First-principles data

crystal	symmetry	method	remark	formation energy [eV per atom]	experiment
Fr4CoO4	C2/m	r²SCAN+U+rVV10	-	-1.26	-
Ir₃MnLa₂Si₄	#115	r²SCAN	-	-0.96	-
Y8CS3	R-3m	r²SCAN+rVV10	-	-1.27	-
In₂Ga₂P₃Bi	#35	LDA	doubtful: it includes the strain energy of another functional's geometry	-0.12	-
Ni₂CuAu₉	#65	r²SCAN+rVV10	doubtful: it includes the strain energy of another functional's geometry	0.03	-
Ni₂SbTe	#187	PBEsol	-	-0.26	-
MnScC₂	#194	r²SCAN	-	-0.38	-
V₂O₅	#11	r²SCAN+U+rVV10	-	-2.22	V2O5 (Pmmn): formation enthalpy -373 kcal/mol, or -2.31 eV/atom (298 K)